First-principles data

Q: What does r²SCAN give for ordered Cd$_{0.25}$Zn$_{0.75}$Se$_{0.25}$S$_{0.75}$ (Cm)?
A: The bulk modulus B is 70 GPa.

Q: What does r²SCAN give for AuNb$_5$ (Cmmm)?
A: The bulk modulus B is 185 GPa.

Q: What does PET-OMAD-S (machine-learned potential) give for PtTa$_5$ (C2/m)?
A: The bulk modulus B is 206 GPa.

Q: What does r²SCAN+rVV10 give for PdBi$_3$Ge$_2$Sb$_3$O$_{18}$ (P312)?
A: The bulk modulus B is 160 GPa.

Task: estimate the r²SCAN result for Pd$_3$ScSr$_2$As$_4$ (P$\bar{4}$m2).
Answer: bulk modulus B 85 GPa

Task: estimate the r²SCAN result for HoCd3 (Cmcm).
Answer: bulk modulus B 65 GPa

Task: estimate the PET-OMAD-S (machine-learned potential) result for ordered Ba$_{0.25}$Sr$_{0.75}$GaSi (P$\bar{6}$m2).
Answer: bulk modulus B 50 GPa

Task: estimate the r²SCAN result for GaAg$_2$PdSc$_4$ (R$\bar{3}$m).
Answer: bulk modulus B 96 GPa

Q: What does r²SCAN give for PtMn$_2$Sr$_8$N$_8$ (C2/m)?
A: The bulk modulus B is 68 GPa.

Task: estimate the r²SCAN result for BaMg11Au (C2/m).
Answer: bulk modulus B 39 GPa

Q: What does r²SCAN give for ordered Hf$_{1.5}$Zr$_{0.5}$Co (Pmc2$_1$)?
A: The bulk modulus B is 135 GPa.

Q: What does r²SCAN give for hexagonal calcium dihydride?
A: The bulk modulus B is 50 GPa.

Q: What does r²SCAN+rVV10 give for iodine oxide trifluoride (P2$_1$2$_1$2$_1$)?
A: The bulk modulus B is 18 GPa.

Task: estimate the r²SCAN result for MoLaO$_4$Br (Pc).
Answer: bulk modulus B 70 GPa

Q: What does r²SCAN give for MnCu$_4$Se$_4$ (I$\bar{4}$2m)?
A: The bulk modulus B is 68 GPa.

Task: estimate the GGA-PBEsol result for Pb (Fm-3m).
Answer: bulk modulus B 47 GPa
Experimentally, Pb (Fm-3m) has a bulk modulus of 41 GPa.

Task: estimate the r²SCAN result for Ga$_3$Mn$_4$Ti$_2$ (C2/m).
Answer: bulk modulus B 92 GPa

Task: estimate the r²SCAN+rVV10 result for C$_{18}$H$_{12}$Br$_5$Fe$_2$N$_6$S$_6$ (R3).
Answer: bulk modulus B 14 GPa

Task: estimate the r²SCAN+rVV10 result for InBiS$_2$ (R$\bar{3}$m).
Answer: bulk modulus B 42 GPa

Q: What does r²SCAN give for ZrMg$_3$Sc$_{12}$ (P4/mmm)?
A: The bulk modulus B is 54 GPa.

Q: What does r²SCAN give for YGeRuO6 (P312)?
A: The bulk modulus B is 173 GPa.

Task: estimate the r²SCAN result for Ga$_2$ZnNi$_3$ (P4/mmm).
Answer: bulk modulus B 174 GPa

Q: What does r²SCAN give for Pd$_3$MgLa$_2$Si$_4$ (P$\bar{4}$m2)?
A: The bulk modulus B is 111 GPa.

Task: estimate the GGA-PBEsol result for Ir$_5$V$_3$ (Amm2).
Answer: bulk modulus B 326 GPa

Task: estimate the r²SCAN result for Al$_9$Rh$_2$La (I4$_1$/amd).
Answer: bulk modulus B 113 GPa

Q: What does EAM (force field) give for Au$_5$Fe (C2/m)?
A: The bulk modulus B is 173 GPa.

Task: estimate the MACE-MPA-0 (machine-learned potential) result for Ir2Co5 (C2/m).
Answer: bulk modulus B 228 GPa

Q: What does PET-OMat-S (machine-learned potential) give for NbMn4P2 (P42/mnm)?
A: The bulk modulus B is 207 GPa.

Task: estimate the PET-OMAD-S (machine-learned potential) result for Sc4AsN3 (Pm-3m).
Answer: bulk modulus B 149 GPa

Task: estimate the GGA-PBEsol result for lead hexafluorozirconate (Fm$\bar{3}$m).
Answer: bulk modulus B 53 GPa

Q: What does r²SCAN give for V$_2$BaP$_2$ (I4/mmm)?
A: The bulk modulus B is 73 GPa.

Task: estimate the r²SCAN result for IrV$_2$B$_2$ (Pnnm).
Answer: bulk modulus B 297 GPa